[r2SCAN meta-GGA] BaSr3Ti4O12 (I4mm): distance to the next valence band = 0.03 eV
[r2SCAN with HSE06 band edges] moganite (silicon(IV) oxide), aluminum-on-silicon substitution, 8f (0.17, 0.25, 0.15), growth conditions giving the lowest defect formation energy (remark: further charges may be stable): formation energy with Fermi level in mid gap = 0.41 eV
[r2SCAN meta-GGA] BaRhRuO6 (P312, No. 149): rms displacement along one axis at 0 K (Ba) = 0.040 Å, rms displacement along one axis at 0 K (Rh) = 0.033 Å, rms displacement along one axis at 0 K (Ru) = 0.033 Å, rms displacement along one axis at 0 K (O) = 0.059 Å
[r2SCAN+rVV10] SrSb3 (C2/m): elastic constant (C11) = 58.3 GPa, elastic constant (C12) = 27.3 GPa, elastic constant (C13) = 22.1 GPa, elastic constant (C22) = 68.1 GPa, elastic constant (C23) = 7.0 GPa, elastic constant (C33) = 66.8 GPa
[r2SCAN meta-GGA] LaNiSi (I4_1md, No. 109): bulk modulus = 97 GPa
[r2SCAN meta-GGA] Ca4Ni3Cu (Pmm2, No. 25): plasma frequency = 2.87 eV, rms Fermi velocity = 3.43 ×10⁵ m/s, resistivity times mean free path = 24.0 ×10⁻¹⁶ Ω m², lowest plasma frequency = 2.43 eV, highest plasma frequency = 3.22 eV, resistivity times mean free path along best axis = 17.8 ×10⁻¹⁶ Ω m²
[r2SCAN+rVV10] SrGeSe3 (C2/m, No. 12): shear modulus = 16.6 GPa, Young's modulus = 43.0 GPa, Poisson ratio = 0.29, density = 4.79 g/cm³, hydrostatic bulk modulus = 32.9 GPa, universal anisotropy index = 1.1
[TM] TiCu3 (Fm-3m, No. 225): formation energy = -0.05 eV/atom
[r2SCAN + spin-orbit coupling] CaAl2Te4 (P4/nbm, No. 125), electrons in the conduction band: Seebeck coefficient at 600 K (doping 1e+18 per cm³) = -463 μV/K, Seebeck coefficient at 600 K (doping 1e+19 per cm³) = -275 μV/K, Seebeck coefficient at 600 K (doping 1e+20 per cm³) = -129 μV/K
[r2SCAN+rVV10 with HSE06 band edges] I-42m Cu2CdSnS4(001) on F-43m AlP(110), fit 2: valence offset (film less substrate) = 0.691 eV, conduction offset (film less substrate) = -0.504 eV
[r2SCAN meta-GGA] Ti6CN2 (P4_2/mnm, No. 136): rms displacement along one axis at 0 K (Ti) = 0.039 Å, rms displacement along one axis at 0 K (C) = 0.052 Å, rms displacement along one axis at 0 K (N) = 0.050 Å
[r2SCAN+rVV10] (Ga2O3)0.19(SiO2)0.333(WO3)0.238(ZnO)0.238 glass (remark: a learned potential made the glass; this method failed its lab check; its conductivities tend to be low): Allen-Feldman thermal conductivity (600 K) = 0.662 W/(m K)
[r2SCAN meta-GGA] Ir2AuGa2 (P4/mbm, No. 127): field gradient Vzz (Ga) = -7.23 ×10²¹ V/m², field gradient's asymmetry (Ga) = 0.84, quadrupole coupling size (Ga) = 29.9 MHz, highest NQR line (Ga) = 16.6 MHz
[r2SCAN meta-GGA] Ti3V3Au2 (Pmm2, No. 25): density = 9.22 g/cm³
[r2SCAN+rVV10] P42/mnm IrO2(110) on Fm-3m Al(100): work of separation = 3.73 J/m², shortest distance across = 1.78 Å, contact potential = 1.67 eV
[r2SCAN meta-GGA] Ti4NbNi4P4 (I4/m, No. 87): elastic constant (C11) = 345 GPa, elastic constant (C12) = 120 GPa, elastic constant (C13) = 141 GPa, elastic constant (C33) = 320 GPa, elastic constant (C44) = 121 GPa, elastic constant (C66) = 108 GPa
[HSE06 + spin-orbit coupling] Sr2ScTaS6 (P2_1/c, No. 14), free holes: Seebeck coefficient at 900 K (doping 1e+18 per cm³) = 670 μV/K, Seebeck coefficient at 900 K (doping 1e+19 per cm³) = 473 μV/K, Seebeck coefficient at 900 K (doping 1e+20 per cm³) = 284 μV/K, Seebeck coefficient at 900 K (doping 1e+21 per cm³) = 137 μV/K
[r2SCAN with HSE06 band edges] GeTa2O6 (Cc, No. 9), chlorine-on-oxygen substitution, site 4a: 0.42 0.42 0.08: transition level above valence band (+1/0) = 2.72 eV, transition level below conduction band (+1/0) = 0.58 eV, transition level above valence band (0/-1) = 2.82 eV, transition level below conduction band (0/-1) = 0.48 eV
[DFT (PBEsol)] Hg3STe2 (P6_3mc, No. 186) (remark: without LO-TO splitting): highest zone-center phonon frequency = 247 cm-1
[HSE06 hybrid DFT] MgIn2GeN4 (I-42m, No. 121): lowest optical phonon at the zone centre (negative if imaginary) = 146.0 cm⁻¹
[r2SCAN meta-GGA] Al5Si (Cmmm, No. 65): mean interband ε2 from 800 to 2500 nm = 77
[r2SCAN meta-GGA] Y2Mg3Ga2 (C2/m): reflectance (450 nm) = 48 %, reflectance (550 nm) = 55 %, reflectance (633 nm) = 57 %, reflectance (650 nm) = 57 %
[r2SCAN meta-GGA] ZnPtPuO6 (P-31c, No. 163): energy above hull = 117 meV/atom, cohesive energy = 4.71 eV/atom, density = 9.34 g/cm³, formation energy with spin-orbit coupling = -1.707 eV/atom
[r2SCAN meta-GGA] Mg4Cu (I4/m, No. 87): plasma frequency = 6.75 eV, rms Fermi velocity = 10.7 ×10⁵ m/s, resistivity times mean free path = 12.1 ×10⁻¹⁶ Ω m², lowest plasma frequency = 6.34 eV, highest plasma frequency = 6.94 eV, resistivity times mean free path along best axis = 11.4 ×10⁻¹⁶ Ω m²